rVV10 run on C2Cl16Si6 (P-1) finished: volume of the unit cell = 578.8 Å³, number of atoms in the cell = 24
r2SCAN run on LiAgS (Cmme) finished: volume of the unit cell (Z = 4) = 227.6 Å³, volume per atom = 18.96 Å³
r²SCAN+rVV10 run on BaAg2Te2 (Pnma) finished: volume of the unit cell (20 atoms) = 593.6 Å³
r2SCAN run on CrOsO4 (Cmmm) finished: volume of the unit cell = 123.0 Å³, number of formula units Z = 2
r2SCAN run on Ti8Sn4ON3 (P-3m1) finished: volume of the unit cell = 231.7 Å³, number of atoms in the cell = 16
PBE+D3(BJ) run on HfTe2 (P-3m1) finished: volume of the unit cell (3 atoms) = 85.20 Å³, volume per atom = 28.40 Å³
PET-OMat-S (machine-learned potential) run on HfMn4P2 (P42/mnm) finished: volume of the unit cell = 172.1 Å³, number of formula units Z = 2, volume per atom = 12.29 Å³
LDA run on Al2AsSb (Pmc21) finished: volume of the unit cell = 201.7 Å³, number of formula units Z = 2
r²SCAN+rVV10 run on Be4As2S (P-4m2) finished: volume of the unit cell = 204.4 Å³, number of formula units Z = 2, volume per atom = 14.60 Å³
r2SCAN run on CdAlSbS (Pca21) finished: volume of the unit cell = 433.1 Å³, number of formula units Z = 4
PET-OMAD-S (machine-learned potential) run on Ga3AlPAs3 (Cm) finished: volume of the unit cell (16 atoms) = 353.3 Å³, volume per atom = 22.08 Å³
vdW-DF2 run on TiMoN2 (P-3m1) finished: volume of the unit cell = 42.49 Å³, number of formula units Z = 1
SevenNet-0 (machine-learned potential) run on InAlSe3 (R-3) finished: volume of the unit cell (hexagonal axes, Z = 6) = 716.7 Å³
LDA run on YGaAl2N4 (P3m1) finished: volume of the unit cell = 96.59 Å³, number of atoms in the cell = 8
LDA run on PtMoSe3Te (P3m1) finished: volume of the unit cell = 127.0 Å³, number of formula units Z = 1, volume per atom = 21.17 Å³
PET-OMat-S (machine-learned potential) run on NbTiN2 (P-3m1) finished: volume of the unit cell = 42.20 Å³, number of formula units Z = 1, volume per atom = 10.55 Å³